We ran HSE06 with spin–orbit coupling on the interface of In0.4375Ga0.5625As0.9375Sb0.0625 with In0.25Al0.75As0.375Sb0.625, (001) orientation, at the in-plane lattice constant of InP and found that its conduction band offset E_c(In0.25Al0.75As0.375Sb0.625) − E_c(In0.4375Ga0.5625As0.9375Sb0.0625) is 0.977 eV, its valence band offset E_v(In0.4375Ga0.5625As0.9375Sb0.0625) − E_v(In0.25Al0.75As0.375Sb0.625) is -0.246 eV, its calculated band gap E_g of In0.4375Ga0.5625As0.9375Sb0.0625 is 0.539 eV and its calculated band gap E_g of In0.25Al0.75As0.375Sb0.625 is 1.27 eV.
When NaRhTe2 in R-3m is calculated with DFT (LDA), the lowest zone-center optical phonon frequency (negative if imaginary) is 96.34 cm^-1.
We ran r2SCAN+D3(BJ) on CH3SiNO in Pnma (at 6 GPa) and found that its first-shell N bond distance (max.) is 1.188 Å and its volumetric strain is -23.03 %.
We ran r2SCAN+rVV10 on Rb2YBiSe4 in P2/m (at 300 kelvin) and found that its median MFP of heat-carrying phonons is 17 nm, its median phonon group velocity (heat-carrying modes) is 1.7 km s⁻¹ and its thermal-conductivity-weighted median phonon lifetime is 9.4 ps.